Simulation summary

| Formula | Symmetry | Theory | Remark | Result |
|---|---|---|---|---|
| BaAuZn | Immm | DFT (r2SCAN) | - | energy above hull 21 meV/atom; cohesive energy 2.88 eV/atom; states at Fermi level 0.58 per eV per atom; unenhanced Sommerfeld coefficient 4.08 mJ/(mol K²); density 7.91 g/cm³; formation energy with spin-orbit coupling -0.571 eV/atom |
| YFe2C2 | I4/mmm | DFT (r2SCAN) | - | energy above hull 178 meV/atom; cohesive energy 5.81 eV/atom; states at Fermi level 0.45 per eV per atom; unenhanced Sommerfeld coefficient 5.30 mJ/(mol K²); density 6.65 g/cm³ |
| TiFe6Ga | Cmmm | DFT (r2SCAN) | - | energy above hull 33 meV/atom; cohesive energy 4.56 eV/atom; states at Fermi level 0.40 per eV per atom; unenhanced Sommerfeld coefficient 7.52 mJ/(mol K²); density 7.58 g/cm³ |
| Nb5W4 | I4/mmm | DFT (r2SCAN) | - | energy above hull 14 meV/atom; cohesive energy 7.15 eV/atom; states at Fermi level 0.70 per eV per atom; unenhanced Sommerfeld coefficient 14.85 mJ/(mol K²); density 13.06 g/cm³; formation energy with spin-orbit coupling -0.027 eV/atom |
| In5SnBi4 | P4/mmm | r²SCAN+rVV10 | - | energy above hull 117 meV/atom; cohesive energy 2.60 eV/atom; states at Fermi level 0.52 per eV per atom; unenhanced Sommerfeld coefficient 12.3 mJ/(mol K²); density 8.85 g/cm³; formation energy with spin-orbit coupling 0.079 eV/atom |
| Ir12In2Si7 | P-6 | DFT (r2SCAN) | - | energy above hull 83 meV/atom; cohesive energy 6.38 eV/atom; states at Fermi level 0.35 per eV per atom; unenhanced Sommerfeld coefficient 17.4 mJ/(mol K²); density 14.65 g/cm³; formation energy with spin-orbit coupling -0.496 eV/atom |
| CaPdAu2Ga4 | R-3m | DFT (r2SCAN) | - | energy above hull 130 meV/atom; cohesive energy 3.48 eV/atom; states at Fermi level 0.38 per eV per atom; unenhanced Sommerfeld coefficient 7.28 mJ/(mol K²); density 8.75 g/cm³; formation energy with spin-orbit coupling -0.436 eV/atom |
| LaZn2Al2 | I4/mmm | DFT (r2SCAN) | - | energy above hull 53 meV/atom; cohesive energy 3.26 eV/atom; states at Fermi level 0.29 per eV per atom; unenhanced Sommerfeld coefficient 3.40 mJ/(mol K²); density 5.34 g/cm³ |
| ordered SrPt2Sb1.5As0.5 | P-4m2 | DFT (r2SCAN) | - | energy above hull 26 meV/atom; cohesive energy 4.53 eV/atom; states at Fermi level 0.47 per eV per atom; unenhanced Sommerfeld coefficient 5.55 mJ/(mol K²); density 10.25 g/cm³; formation energy with spin-orbit coupling -0.818 eV/atom |
| Rb4PaPu3S8 | R-3m | r²SCAN+rVV10 | - | energy above hull 0.0 meV/atom; cohesive energy 4.78 eV/atom; states at Fermi level 0.65 per eV per atom; unenhanced Sommerfeld coefficient 24.3 mJ/(mol K²); density 5.70 g/cm³; formation energy with spin-orbit coupling -1.892 eV/atom |
| LaTi2Ir2 | I4/mmm | DFT (r2SCAN) | - | energy above hull 0.0 meV/atom; cohesive energy 6.39 eV/atom; states at Fermi level 0.96 per eV per atom; unenhanced Sommerfeld coefficient 11.35 mJ/(mol K²); density 10.26 g/cm³; formation energy with spin-orbit coupling -0.877 eV/atom |
| MnIn4SnS8 | R3m | DFT (r2SCAN) | - | energy above hull 64 meV/atom; cohesive energy 3.56 eV/atom; states at Fermi level 0.08 per eV per atom; unenhanced Sommerfeld coefficient 2.5 mJ/(mol K²); density 4.58 g/cm³; formation energy with spin-orbit coupling -0.722 eV/atom |
| Sc6Mg5Ga | Cmmm | DFT (r2SCAN) | - | energy above hull 16 meV/atom; cohesive energy 3.11 eV/atom; states at Fermi level 0.92 per eV per atom; unenhanced Sommerfeld coefficient 26.2 mJ/(mol K²); density 2.86 g/cm³ |
| double perovskite NaBa2OsO6 | - | DFT (r2SCAN) | - | energy above hull 0.0 meV/atom; cohesive energy 5.24 eV/atom; states at Fermi level 0.38 per eV per atom; unenhanced Sommerfeld coefficient 9.0 mJ/(mol K²); density 6.84 g/cm³; formation energy with spin-orbit coupling -2.213 eV/atom |
| Y2NiRu | Amm2 | DFT (r2SCAN) | - | energy above hull 31 meV/atom; cohesive energy 5.12 eV/atom; states at Fermi level 0.59 per eV per atom; unenhanced Sommerfeld coefficient 5.56 mJ/(mol K²); density 6.69 g/cm³ |
| Ca2Pt5Be4 | Fmmm | DFT (r2SCAN) | - | energy above hull 17 meV/atom; cohesive energy 5.21 eV/atom; states at Fermi level 0.24 per eV per atom; unenhanced Sommerfeld coefficient 6.3 mJ/(mol K²); density 10.53 g/cm³; formation energy with spin-orbit coupling -0.845 eV/atom |
| Ba2CaBiO6 | R-3 | DFT (r2SCAN) | - | energy above hull 69 meV/atom; cohesive energy 4.80 eV/atom; states at Fermi level 0.60 per eV per atom; unenhanced Sommerfeld coefficient 14.0 mJ/(mol K²); density 6.36 g/cm³; formation energy with spin-orbit coupling -2.201 eV/atom |
| Nb5Pd4Si4 | I4/m | DFT (r2SCAN) | - | energy above hull 20 meV/atom; cohesive energy 5.84 eV/atom; states at Fermi level 0.68 per eV per atom; unenhanced Sommerfeld coefficient 20.8 mJ/(mol K²); density 8.29 g/cm³ |
| NbZnAl | Imma | DFT (r2SCAN) | - | energy above hull 0.0 meV/atom; cohesive energy 4.24 eV/atom; states at Fermi level 0.12 per eV per atom; unenhanced Sommerfeld coefficient 0.81 mJ/(mol K²); density 6.76 g/cm³ |
| Ca6Ge2NS | P21/c | r²SCAN+rVV10 | - | energy above hull 55 meV/atom; cohesive energy 4.04 eV/atom; states at Fermi level 0.50 per eV per atom; unenhanced Sommerfeld coefficient 11.8 mJ/(mol K²); density 2.91 g/cm³ |
| SrFeOsO6 | P312 | r²SCAN+U | - | energy above hull 41 meV/atom; states at Fermi level 0.25 per eV per atom; unenhanced Sommerfeld coefficient 5.31 mJ/(mol K²); density 5.76 g/cm³; formation energy with spin-orbit coupling -1.814 eV/atom |
| Sr6Ag5In | Immm | DFT (r2SCAN) | - | energy above hull 58 meV/atom; cohesive energy 2.57 eV/atom; states at Fermi level 0.74 per eV per atom; unenhanced Sommerfeld coefficient 20.9 mJ/(mol K²); density 5.38 g/cm³ |
| CaAgP | P-62m | DFT (r2SCAN) | - | energy above hull 0.0 meV/atom; cohesive energy 3.66 eV/atom; states at Fermi level 0.002 per eV per atom; unenhanced Sommerfeld coefficient 0.018 mJ/(mol K²); density 4.98 g/cm³ |
| DyAcPdTe3 | P21/m | r²SCAN+rVV10 | 4f levels left out | energy above hull 13 meV/atom; states at Fermi level 0.02 per eV per atom; unenhanced Sommerfeld coefficient 0.36 mJ/(mol K²); density 8.09 g/cm³; formation energy with spin-orbit coupling -1.497 eV/atom |
| CaRh6Sb3As | P-6m2 | DFT (r2SCAN) | - | energy above hull 23 meV/atom; cohesive energy 4.73 eV/atom; states at Fermi level 0.54 per eV per atom; unenhanced Sommerfeld coefficient 14.0 mJ/(mol K²); density 9.53 g/cm³; formation energy with spin-orbit coupling -0.615 eV/atom |
| Rh2TiAl | Fm-3m | DFT (r2SCAN) | - | energy above hull 18 meV/atom; cohesive energy 5.85 eV/atom; states at Fermi level 0.72 per eV per atom; unenhanced Sommerfeld coefficient 6.80 mJ/(mol K²); density 8.31 g/cm³ |
| Sr4Nb3VO12 | Im-3m | r²SCAN+U | - | energy above hull 0.0 meV/atom; states at Fermi level 0.14 per eV per atom; unenhanced Sommerfeld coefficient 6.4 mJ/(mol K²); density 5.60 g/cm³ |
| SrRhBi | P21/c | r²SCAN+rVV10 | - | energy above hull 62 meV/atom; cohesive energy 4.06 eV/atom; states at Fermi level 0.25 per eV per atom; unenhanced Sommerfeld coefficient 1.77 mJ/(mol K²); density 8.15 g/cm³; formation energy with spin-orbit coupling -0.592 eV/atom |
| CsCrN2 | Fd-3m | DFT (r2SCAN) | - | energy above hull 0.0 meV/atom; cohesive energy 4.01 eV/atom; states at Fermi level 0.25 per eV per atom; unenhanced Sommerfeld coefficient 2.36 mJ/(mol K²); density 5.14 g/cm³ |
| LaAu8Al4 | I4/mmm | DFT (r2SCAN) | - | energy above hull 18 meV/atom; cohesive energy 4.02 eV/atom; states at Fermi level 0.38 per eV per atom; unenhanced Sommerfeld coefficient 11.6 mJ/(mol K²); density 12.92 g/cm³; formation energy with spin-orbit coupling -0.525 eV/atom |
| ordered Hf1.5Zr0.5Rh | P4mm | DFT (r2SCAN) | - | energy above hull 10 meV/atom; cohesive energy 6.57 eV/atom; states at Fermi level 0.69 per eV per atom; unenhanced Sommerfeld coefficient 4.86 mJ/(mol K²); density 12.29 g/cm³; formation energy with spin-orbit coupling -0.635 eV/atom |
| Mg5Ir2 | P63/mmc | DFT (r2SCAN) | - | energy above hull 8 meV/atom; cohesive energy 3.61 eV/atom; states at Fermi level 0.38 per eV per atom; unenhanced Sommerfeld coefficient 6.30 mJ/(mol K²); density 6.67 g/cm³; formation energy with spin-orbit coupling -0.331 eV/atom |